First-principles data

antiperovskite Sc3InC in Pm-3m; DFT-PBEsol; cell volume: 91.48 Å³; number of formula units Z: 1
Co3Ni4 in I4/mmm; DFT (r2SCAN); cell volume: 148.3 Å³; number of formula units Z: 2; volume per atom: 10.59 Å³
CaPbSn2Te4 in Cmmm; PET-OMAD-S (machine-learned potential); cell volume (16 atoms): 511.1 Å³; volume per atom: 31.94 Å³
InAl5SbAs5 in P3m1; DFT (r2SCAN); cell volume (Z = 1): 297.6 Å³; volume per atom: 24.80 Å³
NaAuTe in P63mc; HSE12s; cell volume (6 atoms): 161.0 Å³; volume per atom: 26.83 Å³
Sb(OH)F2 in Cc; DFT (r2SCAN); cell volume (Z = 4): 281.4 Å³
Ta3W2Pt5 in P4/mmm; DFT (LDA); cell volume (10 atoms): 153.4 Å³; volume per atom: 15.34 Å³
Hf4Nb2C3P3 in C2/c; DFT (r2SCAN); cell volume: 699.4 Å³; number of formula units Z: 4
AuSbSe in C2/m; PET-OMAD-S (machine-learned potential); cell volume (Z = 4): 296.2 Å³
YCdSn in I4/mmm; DFT (r2SCAN); cell volume: 304.6 Å³; number of atoms in the cell: 12
CsAl3Si2F18 in P3m1; DFT (r2SCAN); cell volume: 332.4 Å³; number of formula units Z: 1
B4P3Sb in P3m1; rMS-RPBEl; cell volume: 106.8 Å³; number of formula units Z: 1; volume per atom: 13.35 Å³
CsKAg2Te2 in P-3m1; hybrid DFT (HSE06); cell volume: 212.1 Å³; number of formula units Z: 1; volume per atom: 35.34 Å³
W2Co3Cu in R-3m; DFT-PBEsol; cell volume (hexagonal axes, 18 atoms): 213.0 Å³
ordered TaZr0.5Ti0.5N2 in P3m1; DFT (r2SCAN); cell volume (8 atoms): 85.27 Å³
Li2RaSiS4 in I-42m; DFT (r2SCAN); cell volume (16 atoms): 366.2 Å³; volume per atom: 22.89 Å³
K2MgC2O6 in R-3m; MACE-MPA-0 (machine-learned potential); cell volume (hexagonal axes): 425.0 Å³; number of atoms in the cell: 33
Sn2LaTaO6 in R-3; PW91; cell volume (hexagonal axes, Z = 3): 467.6 Å³
TaMoSi in Fmmm; DFT (r2SCAN); cell volume (Z = 8): 365.0 Å³
D022-TiGa3; DFT (LDA); cell volume (8 atoms): 118.6 Å³
Ti2PtNiCu2Al2 in P-4m2; DFT (r2SCAN); cell volume (8 atoms): 108.8 Å³
Pb3GeTeSe3 in Cm; DFT-PBEsol (remark: doubtful); cell volume: 476.9 Å³; number of formula units Z: 2
SrSn3Se4 in Cmmm; r²SCAN-L; cell volume (16 atoms): 458.8 Å³
GeC3 in P-4m2; PET-OMat-S (machine-learned potential); cell volume (Z = 1): 34.90 Å³
Cs3TiF6 in I4/mmm; DFT (LDA); cell volume: 394.3 Å³; number of formula units Z: 2; volume per atom: 19.72 Å³
Pb2HgF6 in P21/c; DFT-PBEsol; cell volume: 294.8 Å³; number of formula units Z: 2; volume per atom: 16.38 Å³
Na3Sn2GeP3 in P31m; r²SCAN+rVV10; cell volume (9 atoms): 216.5 Å³
In3AlN3P in P3m1; SCAN+rVV10; cell volume: 131.4 Å³; number of formula units Z: 1
Fe5ZrO8 in R3m; hybrid DFT (HSE06); cell volume (hexagonal axes, Z = 3): 472.9 Å³
SnGe5Si2 in Amm2; MACE-MPA-0 (machine-learned potential); cell volume: 381.4 Å³; number of formula units Z: 2
2H-LiTaS2; DFT (r2SCAN); cell volume (8 atoms): 125.9 Å³; volume per atom: 15.74 Å³
Sc5PtNi4 in P4/mmm; MACE-MPA-0 (machine-learned potential); cell volume: 163.8 Å³; number of formula units Z: 1; volume per atom: 16.38 Å³